Computed values

MgNi6Ge6 [P6/mmm] / DFT (r2SCAN) / ΔE_hull: 74 meV per atom / cohesive energy per atom: 4.28 eV per atom / density of states at the Fermi energy: 0.54 per eV per atom / bare linear specific-heat coefficient γ_b: 16.6 mJ/(mol K²) / density: 7.86 g/cm^3
Cr3Si-type V3Pt / PBEsol+DMFT / Sommerfeld constant: 19.524 mJ/(mol K²)
Rh2ZnGe [Fm-3m], (110) surface, 4.2 Å film / PBEsol+DMFT / Sommerfeld constant: 5.264 mJ/(mol K²)
non-crystalline In14Si29Te38Se19 (at.%) / r2SCAN+rVV10 (remark: a learned potential made the glass) / vibrational entropy at 300 K: 4.87 k_B per atom / ZPE: 31.2 meV per atom
La2RhPt7P [Amm2] / DFT (r2SCAN) / ΔE_hull: 19 meV per atom / cohesive energy per atom: 6.11 eV per atom / density of states at the Fermi energy: 0.42 per eV per atom / bare linear specific-heat coefficient γ_b: 10.8 mJ/(mol K²) / density: 14.55 g/cm^3 / E_form (SOC): -0.951 eV per atom
WCoNi2Ge2 [P4mm], same cell size and shape as WPdNi2Ge2 / PBEsol+DMFT / Sommerfeld constant: 32.544 mJ/(mol K²)
BaRu2Sb2 [I4/mmm] / PBEsol+DMFT / Sommerfeld constant: 4.535 mJ/(mol K²)
ScMg3Pd12 [P4/mmm] / DFT (r2SCAN) / ΔE_hull: 8 meV per atom / cohesive energy per atom: 4.21 eV per atom / density of states at the Fermi energy: 0.86 per eV per atom / bare linear specific-heat coefficient γ_b: 32.3 mJ/(mol K²) / density: 9.45 g/cm^3
antifluorite Rh2As / PBEsol+DMFT at 600 K with a fixed double counting / minimum of the magnetic-ion character at the VBM and at the CBM (DMFT, 0 if gapless or if the gap is set by a wide band): 0.00 % / electronic heat capacity coefficient by DMFT: 2.7 mJ/(mol K²)
Y2CTe [P6_3/mmc] / r2SCAN, harmonic / ratio of upper to lower edge energy of the lowest-energy phonon gap with the r2SCAN meta-GGA (taken as 1 if gapless): 1.05 / E_ZPE (r2SCAN): 35.4 meV per atom / r2SCAN phonon entropy S_ph(298 K): 127.2 J/(mol K)
Ta2Pd9Sn [P4/mmm] / DFT (r2SCAN) / ΔE_hull: 55 meV per atom / cohesive energy per atom: 5.11 eV per atom / density of states at the Fermi energy: 0.59 per eV per atom / bare linear specific-heat coefficient γ_b: 16.6 mJ/(mol K²) / density: 12.8 g/cm^3 / E_form (SOC): -0.437 eV per atom
TiS [P63/mmc], double counting: fixed, bands: pbesol, kelvin: 600 / PBEsol+DMFT at 600 K with a fixed double counting / minimum of the magnetic-ion character at the VBM and at the CBM (DMFT, 0 if gapless or if the gap is set by a wide band): 0.00 % / electronic heat capacity coefficient by DMFT: 4.84 mJ/(mol K²)
IrRh2Co4 [Imm2] / PBEsol+DMFT / Sommerfeld constant: 66.311 mJ/(mol K²)
La3ZnAlS7 [P6_3] / DFT (r2SCAN) / constant-volume heat capacity at 50 K: 77 J/(mol K) / constant-volume heat capacity at 100 K: 167 J/(mol K) / constant-volume heat capacity at 200 K: 246 J/(mol K) / constant-volume heat capacity at 298 K: 272 J/(mol K) / constant-volume heat capacity at 600 K: 292 J/(mol K) / constant-volume heat capacity at 1000 K: 296 J/(mol K)
Zr2PdCu2 [I4/mmm] / PBEsol+DMFT / Sommerfeld constant: 9.590 mJ/(mol K²)
ErNiSi3 [Cmmm] / r2SCAN, harmonic / r2SCAN phonon entropy S_ph(298 K): 128.5 J/(mol K) / highest optical phonon frequency at the Gamma point calculated with r2SCAN without LO/TO splitting: 483 cm^-1 / most negative vibrational frequency with the r2SCAN meta-GGA (0 if all frequencies are real): 0 cm^-1 / lowest zone-center optical phonon frequency from r2SCAN (imaginary modes shown as negative): 80 cm^-1 / phonon DOS centroid (r2SCAN): 247 cm^-1 / E_ZPE (r2SCAN): 45.9 meV per atom
SrPdO(PO4) [C2/c] / DFT (r2SCAN) / ΔE_hull: 96 meV per atom / cohesive energy per atom: 5.08 eV per atom / density of states at the Fermi energy: 0.30 per eV per atom / bare linear specific-heat coefficient γ_b: 5.68 mJ/(mol K²) / density: 4.87 g/cm^3
Ta3W2Mo [P4/mmm], (110) face, 4.5 Å thick film / PBEsol+DMFT / Sommerfeld constant: 21.660 mJ/(mol K²)
Pd6InGa [P4/mmm] / DFT (r2SCAN) / ΔE_hull: 48 meV per atom / cohesive energy per atom: 4.19 eV per atom / density of states at the Fermi energy: 0.80 per eV per atom / bare linear specific-heat coefficient γ_b: 15.12 mJ/(mol K²) / density: 11.14 g/cm^3
NbWMo3 [C2/m] / DFT (r2SCAN) / ΔE_hull: 35 meV per atom / cohesive energy per atom: 6.31 eV per atom / density of states at the Fermi energy: 0.47 per eV per atom / bare linear specific-heat coefficient γ_b: 5.55 mJ/(mol K²) / density: 11.64 g/cm^3 / E_form (SOC): -0.046 eV per atom
Y3PdAu2In3 [P-62m] / DFT (r2SCAN) / ΔE_hull: 0.0 meV per atom / cohesive energy per atom: 4.30 eV per atom / density of states at the Fermi energy: 0.43 per eV per atom / bare linear specific-heat coefficient γ_b: 9.09 mJ/(mol K²) / density: 9.17 g/cm^3 / E_form (SOC): -0.926 eV per atom
Mg2PtAg [Fm-3m] / r2SCAN+rVV10, harmonic / ratio of upper to lower edge energy of the lowest-energy phonon gap with the r2SCAN meta-GGA (taken as 1 if gapless): 1.94 / E_ZPE (r2SCAN): 31.6 meV per atom / r2SCAN phonon entropy S_ph(298 K): 141.2 J/(mol K)
huntite (CaMg3(CO3)4) / DFT (r2SCAN) / constant-volume heat capacity at 50 K: 34 J/(mol K) / constant-volume heat capacity at 100 K: 118 J/(mol K) / constant-volume heat capacity at 200 K: 236 J/(mol K) / constant-volume heat capacity at 298 K: 302 J/(mol K) / constant-volume heat capacity at 600 K: 408 J/(mol K) / constant-volume heat capacity at 1000 K: 458 J/(mol K)
IrPdSi [F-43m] / DFT (PBEsol) / frequency of the lowest Γ-point optical mode (negative values denote imaginary frequencies): 210.6 cm^-1 / coefficient of linear expansion at 300 K averaged over the three principal axes: 6.804 ppm/K / Grüneisen constant γ at 300 K: 1.865 / Cp (300 K): 68.52 J/(mol K) / S(298.15 K): 85.02 J/(mol K)